{"compound": "BaNi3Zn2", "space_group": "P6/mmm", "system": "neutral Zn vacancy, 36-atom cell, from the pure elements", "method": "MS-PBEl", "remark": "doubtful: it includes the strain energy of another functional's geometry", "E_form [eV]": 1.57}
{"compound": "Ca3Pd3Ge", "space_group": "Cmcm", "method": "DFT (r2SCAN)", "CIELAB lightness L*": 76, "a*": 5, "CIELAB yellow-blue coordinate b*": 4, "metric chroma C*ab": 6}
{"compound": "BaZnAsF", "space_group": "P4/nmm", "system": "Ba-site vacancy", "method": "r²SCAN with HSE06 band edges", "(0/-1) acceptor level above the valence band [eV]": 0.04, "(0/-1) acceptor level below the conduction band [eV]": 0.97, "(-1/-2) double acceptor level above the valence band [eV]": 0.15, "(-1/-2) double acceptor level below the conduction band [eV]": 0.86}
{"compound": "Al3BN4", "space_group": "Cm", "method": "r²SCAN + spin-orbit coupling", "hole-band spin splitting [meV]": 0.00, "spin splitting ΔCB [meV]": 0.00}
{"compound": "Sr6Te3SeS2", "space_group": "C2/m", "system": "(010) surface, ending in Sr2TeS over Sr2TeSe, from the bulk band edges", "method": "r²SCAN+rVV10", "surface electron affinity χ [eV]": 2.42}
{"compound": "K2TlVTe4", "space_group": "I-42m", "method": "r²SCAN+rVV10", "ab-plane hole mass [m₀]": 0.77, "hole effective mass along the c axis [m₀]": 1.1}
{"compound": "La3Mg4Ge4", "space_group": "Immm", "method": "DFT (r2SCAN)", "μ_0M_s [T]": 0.031, "spin polarization ratio at the Fermi level [%]": 29}
{"compound": "TaMnFe2C", "space_group": "P4/mmm", "method": "DFT (r2SCAN)", "abs(m_spin) on Mn (SOC) [Bohr magnetons]": 1.04, "abs(m_spin) on Fe (SOC) [Bohr magnetons]": 1.73}
{"compound": "Mn2Au3", "space_group": "I4/mmm", "method": "DFT (r2SCAN)", "d ln M/d ln V": 0.33, "inverse volume compressibility [GPa]": 125}
{"compound": "Ba3SrZn2W2O12", "space_group": "R3m", "method": "DFT (r2SCAN)", "remark": "signs depend on the cell's orientation", "linear electrooptic coefficient r22 (ionic term) [pm/V]": 0.64, "linear electrooptic coefficient r33 (ionic term) [pm/V]": -0.60, "linear electrooptic coefficient r51 (ionic term) [pm/V]": 0.55, "linear electrooptic coefficient r13 (ionic term) [pm/V]": 0.35}
{"compound": "NbNi4Ag", "space_group": "F-43m", "method": "PET-OMat-S (machine-learned potential)", "Voigt-Reuss-Hill Poisson ratio ν_VRH": 0.294, "vL (polycrystal) [km s⁻¹]": 5.700, "shear sound speed (polycrystalline) [km s⁻¹]": 3.079, "Debye temperature from elastic constants [K]": 437.8}
{"compound": "MgHg2Te3", "space_group": "Cmc21", "system": "T/K = 300", "method": "r²SCAN+rVV10", "frequency below which phonons contribute 50% of κL [cm⁻¹]": 16, "frequency below which phonons contribute 90% of κL [cm⁻¹]": 69}
{"compound": "(001)-oriented CuTiF6 surface", "space_group": "P-1", "system": "outermost layer half a plane of Cu, subsurface 3 F", "method": "DFT (r2SCAN)", "mean tensile surface stress (τ11 + τ22)/2 [N/m]": -0.1}
{"compound": "SrSbO2Cl", "space_group": "Cmcm", "method": "r²SCAN + spin-orbit coupling", "hole-band spin splitting [meV]": 0.00, "α (VB spin splitting) [eV Å]": 0.00, "spin splitting ΔCB [meV]": 0.00, "spin-splitting parameter α of the conduction band [eV Å]": 0.00}
{"compound": "Ta2NbVO10", "space_group": "Amm2", "system": "neutral O vacancy (site 4 of 6), 28-atom cell", "method": "hybrid DFT (HSE06)", "calculated maximum bandgap in the neighbourhood of the Fermi energy [eV]": 2.483, "calculated energy gap between occupied and unoccupied states [eV]": 2.483, "total magnetic moment per cell [Bohr magnetons]": 2, "largest on-site spin moment [Bohr magnetons]": 0.780}
{"compound": "Nb4Zn", "space_group": "Fmmm", "method": "DFT (r2SCAN)", "rigidity modulus [GPa]": 54.8, "E [GPa]": 148, "Poisson's ratio": 0.35, "theoretical density [g/cc]": 8.39, "inverse volume compressibility [GPa]": 162, "AU": 0.19}
{"compound": "CoPtZnAl", "space_group": "F-43m", "method": "DFT (r2SCAN)", "imaginary part of the interband dielectric function at 3 eV": 8.8, "imaginary part of the interband dielectric function at 5 eV": 7.0}
{"compound": "NbOBr3", "space_group": "P-421m", "system": "T/K = 600", "method": "r²SCAN+rVV10", "third-order anharmonic force in classically sampled thermal configurations as a percent of the harmonic force": 25, "four-phonon percentage of the total scattering rate of heat-carrying phonons": 35, "percentage contribution of tunneling to thermal conductivity": 12}
{"compound": "Ca2Zn2Ga", "space_group": "C2/c", "method": "DFT (r2SCAN)", "reflectance (λ = 450 nm) [%]": 59, "reflectance (λ = 550 nm) [%]": 65, "reflectance (λ = 633 nm) [%]": 70, "reflectance (λ = 650 nm) [%]": 70}
{"compound": "glassy 84.4SiO2·15.6P2O5", "method": "r²SCAN+rVV10", "remark": "a learned potential made the glass", "density (d) [g/cc]": 2.322, "E [GPa]": 61.921, "mean cation coordination number": 4.037, "average nearest-neighbor bond length [Å]": 1.602, "formation energy E_f [eV/atom]": -2.750}
{"compound": "Zr4RuRh3", "space_group": "P4/mmm", "method": "DFT (r2SCAN)", "average volume of zirconium atoms by Bader partitioning [Å3]": 13.4, "average volume of ruthenium atoms by Bader partitioning [Å3]": 21.8, "average volume of rhodium atoms by Bader partitioning [Å3]": 21.6}
{"compound": "amorphous Si70K30 oxide", "method": "r²SCAN+rVV10", "remark": "a learned potential made the glass; the cells have voids", "k_min(300 K) in the Cahill-Pohl model [W/(m·K)]": 0.80, "high-T Cahill-Watson-Pohl minimum thermal conductivity [W/(m·K)]": 0.87, "longitudinal acoustic velocity [km s⁻¹]": 4.56, "shear wave speed [km s⁻¹]": 2.72}
{"compound": "Rb2PtSe2", "space_group": "Immm", "system": "biaxially strained by +3.6% in the (100) plane", "method": "DFT (r2SCAN)", "frequency of the lowest Γ-point optical mode (negative values denote imaginary frequencies) [cm⁻¹]": 45.02, "mean high-frequency relative permittivity": 5.177, "n∞ (orientational average)": 2.275}
{"compound": "glassy Si0.94Al0.06O0.178N1.194", "method": "r²SCAN with HSE06's shift", "remark": "a learned potential made the glass", "calculated E_Tauc [eV]": 4.726, "refractive index at 633 nm": 1.974}
{"compound": "CaIn", "space_group": "I4/mmm", "system": "(001) surface, ending in Ca over 2 Ca", "method": "DFT (r2SCAN)", "WF [eV]": 3.03}
{"compound": "YbClF", "space_group": "P4/nmm", "system": "T/K = 300", "method": "DFT (r2SCAN)", "lattice component of thermal conductivity (κl) [W/(m·K)]": 2.8, "phonon thermal conductivity of the isotopically pure crystal [W/(m·K)]": 2.8, "phonon thermal conductivity κph in grains of size 100 nm [W/(m·K)]": 2.1, "phonon thermal diffusivity [mm²/s]": 1.3, "CV/V [MJ/(m³ K)]": 2.24, "mode-heat-capacity-weighted average anharmonic linewidth as a percentage of frequency": 3.4}
{"compound": "Zr2Ni6Cu", "space_group": "C2/m", "method": "DFT (r2SCAN)", "calculated E_gap [eV]": 0.00}
{"compound": "TaWV2C4", "space_group": "P2/m", "system": "Mo-on-W substitution, substitution level 1/4", "method": "DFT (r2SCAN)", "substitution energy E_sub [eV]": -0.21}
{"compound": "CsNpV2O8", "space_group": "C2/m", "method": "r²SCAN+U", "μ_0M_s [T]": 0.096}
{"compound": "CdP2", "space_group": "Pna21", "method": "r²SCANh", "magnetization M [μB/atom]": 0.00}
{"compound": "NbAuZnAl", "space_group": "Pmmm", "method": "DFT (r2SCAN)", "remark": "metallic, and in good metals electrons carry most of the heat", "B/G ratio": 2.18, "speed of longitudinal sound waves [km s⁻¹]": 4.97, "shear-wave speed cs [km s⁻¹]": 2.65, "Debye velocity [km s⁻¹]": 2.96, "Debye temperature θD [K]": 350, "minimum lattice thermal conductivity [W/(m·K)]": 0.90}
{"compound": "GeSiC2", "space_group": "P-4m2", "system": "biaxially strained by +1% in the (001) plane", "method": "DFT (r2SCAN)", "V/N [Å³ per atom]": 11.2}